Sr4NTe2 (space group I4/mmm) by r2SCAN+rVV10 → bare conduction-electron plasma energy Ep 2.56 eV, minimum Drude plasma frequency over polarization directions 1.41 eV, lowest plasmon frequency 1.65 eV, width of the transparent region above the plasmon frequency 0.00 eV, total solar absorptance of an opaque surface 70 %, daylight transmission at 10 nm thickness 87 %
Hf6NS (space group R-3) by r2SCAN → main component Vzz of the EFG tensor at Hf -16.7 ×10²¹ V/m², EFG asymmetry parameter η at the Hf site 0.44, magnitude of CQ(Hf) 1365 MHz, max. NQR freq. (Hf) 286 MHz, main component Vzz of the EFG tensor at N -0.22 ×10²¹ V/m², EFG asymmetry parameter η at the N site 0.00
K2GeCl4F2 (space group C2/m) by r2SCAN → magnitude of CQ(Ge) 23.6 MHz, max. NQR freq. (Ge) 3.93 MHz, main component Vzz of the EFG tensor at Cl 17.1 ×10²¹ V/m², EFG asymmetry parameter η at the Cl site 0.01, magnitude of CQ(Cl) 33.8 MHz, max. NQR freq. (Cl) 16.9 MHz
YGa4AlP6 (space group P3m1) by PBEsol (remark: without LO-TO splitting) → highest Γ-point phonon frequency 432 cm^-1
beta-PbO2 (space group P42/mnm) by r2SCAN → vibrational contribution to the free energy at 50 K 55 meV/atom, vibrational contribution to the free energy at 100 K 52 meV/atom, vibrational contribution to the free energy at 200 K 39 meV/atom, vibrational contribution to the free energy at 298 K 17 meV/atom, vibrational contribution to the free energy at 600 K -88 meV/atom, vibrational contribution to the free energy at 1000 K -283 meV/atom
GdFe2Si2 (space group I4/mmm), (001) face, Gd-terminated, with Si beneath by r2SCAN → E_vac − EF 2.5 eV
Y3Ag2Al7 (space group R-3m) by PET-MAD-S 1.6 (machine-learned potential) → E_form -0.5 eV per atom
T′-Pr2CuO4 (space group I4/mmm), at 600 K by r2SCAN → frequency at which the normalised accumulated lattice thermal conductivity for 100 nm crystallites reaches 50% 111 cm^-1, frequency at which the normalised accumulated lattice thermal conductivity for 100 nm crystallites reaches 90% 422 cm^-1